## K2GeOS2 (C2/m, monoclinic)
r²SCAN results
net moment per formula unit: 0.00 μB

## CeNbGe3 (P63/mmc, hexagonal)
r²SCAN results
net moment per formula unit: 0.00 μB

## Bi4Te2S (R-3m)
vdW-DF-cx results
net moment per formula unit: 0.00 μB

## FeIr3 (Pm-3m, cubic)
r²SCAN results
net moment per formula unit: 0.00 μB

## Ca10Pb3Bi3 (P-62m, hexagonal)
r2SCAN+rVV10 results
net moment per formula unit: 0.00 μB

## CoPtCu2 (C2/m, monoclinic)
GGA-PBEsol results
remark: another spin order may be lower
net moment per formula unit: 1.69 μB

## WRu2B (C2/m)
r²SCAN results
net moment per formula unit: 0.00 μB

## Hg3Te2Se (Cc)
r2SCAN+rVV10 results
net moment per formula unit: 0.00 μB

## Rb3Ag2F6 (C2/c, monoclinic)
r²SCAN results
remark: the magnetic order is undecided
net moment per formula unit: 1.00 μB

## Mg2MnWO6 (R3, rhombohedral)
r2SCAN+U results
net moment per formula unit: 0.00 μB

## Co3NiAl4 (Im-3m, cubic)
GGA-PBEsol results
remark: another spin order may be lower
net moment per formula unit: 0.71 μB

## Fe3Ge (Fm-3m, cubic)
WC results
net moment per formula unit: 5.17 μB